Crystal, Functional, Remark, ΔE_v (film relative to the substrate) [eV], ΔE_c (film relative to the substrate) [eV]
P3₁21 Te(10-10)/Fm-3m LaP(100) interface, r2SCAN+rVV10 with HSE06 band edges, -, 0.31, 0.65
Fm-3m KCl(100)/Pnma NdBO₃(101) interface, r2SCAN+rVV10 with HSE06 band edges, 4f levels left out, -0.872, -0.701
Pm-3m BaZrO₃(110)/Ia-3d Y₃Al₅O₁₂(110) interface, r2SCAN+rVV10 with HSE06 band edges, -, 0.450, -1.12
I4/mmm Dy₂O₂Te(103)/F-43m GaAs(110) interface, r2SCAN+rVV10 with HSE06 band edges, 4f levels left out, -0.12, 0.24
P-6m2 GaSe(0001) on P213 FeSi(100), r2SCAN+rVV10 with HSE06 band edges, -, -0.363, -0.0382
Fd-3m MgAl₂O₄(111)/C2/c Ta₂O₅(100) interface, r2SCAN+rVV10 with HSE06 band edges, -, 0.04, 2.62
"I4/mmm Bi₂O₂Te(112)/P4₂/mnm TiO₂(101) interface, lattice match 2", r2SCAN+rVV10 with HSE06 band edges, -, 2.67, -0.506
P2₁/c Pb₂O₃(100)/Pnma YScO₃(001) interface, r2SCAN+rVV10 with HSE06 band edges, -, 0.547, -3.77
R-3m CuGaO₂(01-12)/F-43m NbFeSb(100) interface, r2SCAN+rVV10 with HSE06 band edges, -, -1.33, -0.148
"Fm-3m RbF(100)/Pnma CaZrO₃(001) interface, lattice match 2", r2SCAN+rVV10 with HSE06 band edges, -, -3.03, -0.925
Ima2 Ca₂Ga₂O₅(010)/Pbcm TlF(100) interface, r2SCAN+rVV10 with HSE06 band edges, -, -0.78, -0.27
I4₁/a CaWO₄(001)/Cmc2₁ K₂S₃(010) interface, r2SCAN+rVV10 with HSE06 band edges, -, -2.88, 0.332
P6₃mc InN(10-10)/Pm-3m SrTiO₃(100) interface, r2SCAN+rVV10 with dielectric-dependent hybrid r2SCAN band edges, this method missed its lab check, 0.88, -2.07
Fm-3m SrS(100)/P2₁/c As₂Se₃(010) interface, r2SCAN+rVV10 with HSE06 band edges, -, 0.199, 1.65
R-3m Sr3P2O8(0001) on Fd-3m Si(100), r2SCAN+rVV10 with HSE06 band edges, -, -3.23, 3.19
Pbam PbZrO₃(100)/P2₁/c SrBiO₃(010) interface, r2SCAN+rVV10 with HSE06 band edges, -, 0.414, 2.86
P4/nmm NdOCl(001)/P4/nmm PrOCl(001) interface, r2SCAN+rVV10 with HSE06 band edges, 4f levels left out, -0.0445, 0.00249
F-43m InP(110)/Pnma NdScO₃(001) interface, r2SCAN+rVV10 with HSE06 band edges, 4f levels left out, 2.30, -2.43
P-3m1 La₂O₃(0001)/Pnma YF₃(101) interface, r2SCAN+rVV10 with HSE06 band edges, -, 3.79, -1.25
Pnma Sb₂Se₃(100)/R3m BaTiO₃(11-20) interface, r2SCAN+rVV10 with HSE06 band edges, -, 1.54, -0.79
F-43m VFeSb(110)/F-43m LiAlGe(110) interface, r2SCAN+rVV10 with HSE06 band edges, -, -0.59, 0.53
"I-42d ZnGeAs₂(101)/I-42d ZnGeP₂(101) interface, lattice match 2", r2SCAN+rVV10, not checked against measurements, 0.42, -0.38
"F-43m GaP(110)/I-42d CuAlS₂(110) interface, lattice match 3", hybrid DFT (HSE06), this method missed its lab check, 0.52, -0.39
"P-4m2 AlGaAs2(112) [zincblende (110)] on P-4m2 AlInP2(100) [zincblende (110)], fit 4", hybrid DFT (HSE06), not checked against measurements, 0.39, -0.03